crystal & space group & theory & result \\
\hline
HMnO2 & P21/c & PET-OMat-S (machine-learned potential) & volume of the unit cell (16 atoms) 143.4 Å³ \\
monoclinic Li$_{2}$MgZrSe$_{4}$ (lithium magnesium zirconium selenide) & No. 10 & DFT (PBEsol) & volume of the unit cell (8 atoms) 160.0 Å³; volume per atom 20.00 Å³ \\
orthorhombic Hg$_{4}$PbSeTe$_{4}$ & No. 44 & r2SCAN-L & volume of the unit cell (20 atoms) 745.2 Å³ \\
tetragonal Ti$_{3}$Pb intermetallic & No. 139 & DFT (r2SCAN) & volume of the unit cell (8 atoms) 148.3 Å³ \\
orthorhombic Pb$_{2}$HfSnO$_{6}$ (lead hafnium tin oxide) & No. 25 & MACE-MPA-0 (machine-learned potential) & volume of the unit cell 144.7 Å³; number of atoms in the cell 10; volume per atom 14.47 Å³ \\
hexagonal Ge$_{3}$As$_{4}$ & No. 176 & DFT (PBE) & volume of the unit cell (Z = 2) 388.9 Å³ \\
orthorhombic Ta$_{2}$CSi & No. 59 & DFT (PBE) & volume of the unit cell 113.5 Å³; number of formula units Z 2 \\
orthorhombic Nb$_{3}$SiC & No. 63 & DFT (r2SCAN) & volume of the unit cell 288.0 Å³; number of atoms in the cell 20 \\
tetragonal Hf$_{3}$WC$_{4}$ (hafnium tungsten carbide) & No. 123 & DFT (r2SCAN) & volume of the unit cell (Z = 1) 94.80 Å³ \\
MgHg & Pm-3m & DFT (PBEsol) & volume of the unit cell (2 atoms) 40.61 Å³ \\
C10H14MgN4O8 & P-1 & PET-MAD-S 1.6+D3(BJ) (machine-learned potential) & volume of the unit cell (37 atoms) 337.9 Å³ \\
monoclinic Al$_{5}$N$_{2}$Sb$_{2}$P & No. 8 & DFT (PBEsol) & volume of the unit cell (20 atoms) 358.7 Å³ \\
tetragonal Th$_{5}$GeSe$_{4}$ & No. 87 & DFT (r2SCAN) & volume of the unit cell (20 atoms) 534.2 Å³ \\
orthorhombic MgMn$_{5}$Ir$_{2}$ intermetallic & No. 38 & MACE-MPA-0 (machine-learned potential) & volume of the unit cell 215.9 Å³; number of formula units Z 2 \\
Cd4MgSeTe4 & P1 & PET-OMat-S+D3(BJ) (machine-learned potential) & volume of the unit cell 329.6 Å³; number of formula units Z 1 \\
cubic Ba$_{2}$CrReO$_{6}$ (barium chromium rhenium oxide) & No. 225 & SevenNet-l3i5 (machine-learned potential) & volume of the unit cell 537.0 Å³; number of atoms in the cell 40 \\